r²SCANh predicts that rock-salt sodium bromide has a calculated band gap of 5.6 eV. As measured, it has a band gap of 7.5 eV (NaCl structure, approximate value).

PBE+D3(BJ) gives the (110) surface of LiCd [Fd-3m] (9.2 Å film) a calculated band gap of 0.0 eV.

HSE06+D3 predicts that Sn₂OF₂ [Amm2] has a calculated band gap of 2.2 eV.

HSE predicts that IrO₂H [Pmn2₁] has a calculated band gap of 3.1 eV.

PW91 gives V₂TiHfC₂N₂ [P4/mmm] (1:1 superlattice) a calculated band gap of 0.0 eV.

HSE06@PBE predicts that LiBPbO₄ [I4̄] has a calculated band gap of 2.9 eV.

BLYP predicts that SnSiO4 [I41/a] has a calculated band gap of 1.0 eV.

GW (G0W0 from PBE) gives zinc-blende ZnSe a calculated band gap of 2.4 eV. When it is measured, the band gap is 2.69 eV (direct).